Simulation summary

According to the Boltzmann equation for a metal (on r²SCAN's electron-phonon coupling, with PBEsol's spin-orbit correction), ZrSn2 (Fddd) has an electronic mean free path ℓ at T = 300 K from r²SCAN, with any spin–orbit coupling correction included of 12.4 nm, an intrinsic (phonon-limited) resistivity ρ at 300 K of 16.23 micro-ohm cm, a line resistivity at 8 nm linewidth and 300 K (square cross-section, r2SCAN with any spin-orbit coupling correction) of 34.2 micro-ohm cm, a r2SCAN Drude scattering time τ of electrons at 300 K, including any SOC correction of 14.1 fs, a resistivity along the most resistive direction divided by that along the least resistive (r²SCAN, any spin-orbit correction included) of 1.20 and a phonon-limited resistivity at 300 K along the most conductive direction (r2SCAN, with any spin-orbit correction) of 15.02 micro-ohm cm.